{"compound": "calcium metatantalate", "space_group": "C2/m", "method": "r2SCAN+D3(BJ)-ATM", "cell volume [Å³]": 245.6, "number of formula units Z": 2}
{"compound": "Pb2Zn2BiSbF2", "space_group": "P4mm", "method": "PBEsol", "volume of the conventional unit cell [Å³]": 173.6, "number of formula units Z": 1}
{"compound": "AlIn2ScN4", "space_group": "R3m", "method": "r2SCAN", "unit cell volume (hexagonal axes) [Å³]": 270.4, "number of formula units Z": 3}
{"compound": "AlPd2Mg", "space_group": "Fm-3m", "method": "r2SCAN", "volume of the conventional unit cell (16 atoms) [Å³]": 237.3}
{"compound": "ZnLuNO", "space_group": "P4/mmm", "method": "r2SCAN", "unit cell volume (4 atoms) [Å³]": 47.66}
{"compound": "ordered In0.5Al0.5P0.75As0.25", "space_group": "P-4m2", "method": "GFN1-xTB (tight binding)", "unit cell volume [Å³]": 192.1, "number of atoms in the cell": 8}
{"compound": "Ru3Mo", "space_group": "Pm-3m", "method": "PBEsol", "unit-cell volume [Å³]": 55.27, "number of formula units Z": 1}
{"compound": "CaLiRbTe2", "space_group": "I-4m2", "method": "r2SCAN", "volume of the conventional unit cell (Z = 2) [Å³]": 373.4}
{"compound": "rutile HfO2", "space_group": "P42/mnm", "method": "r2SCAN", "unit cell volume [Å³]": 74.38, "number of formula units Z": 2}
{"compound": "Pt4SiGe3", "space_group": "R3", "method": "MACE-MPA-0 (machine-learned potential)", "unit cell volume (hexagonal axes) [Å³]": 385.3, "number of formula units Z": 3}
{"compound": "Al3Ga3P5As", "space_group": "P3m1", "method": "LDA", "unit cell volume [Å³]": 245.3, "number of formula units Z": 1, "volume per atom [Å³]": 20.44}
{"compound": "Ta2HfGeC2", "space_group": "P63/mmc", "method": "r2SCAN", "unit cell volume (12 atoms) [Å³]": 162.5, "volume per atom [Å³]": 13.54}
{"compound": "Ga3InSe4", "space_group": "P3m1", "method": "SevenNet-0+D3(BJ) (machine-learned potential)", "cell volume V [Å³]": 207.8, "number of formula units Z": 1}
{"compound": "Hg5S3Se2", "space_group": "R3m", "method": "PBE", "unit-cell volume (hexagonal axes) [Å³]": 855.6, "number of formula units Z": 3, "volume per atom [Å³]": 28.52}
{"compound": "ZrTiSi", "space_group": "P-62m", "method": "LDA", "unit-cell volume [Å³]": 150.7, "number of atoms in the cell": 9}
{"compound": "alpha-sodium tetrathioantimonate", "method": "HSE06", "unit cell volume [Å³]": 378.6, "number of formula units Z": 2}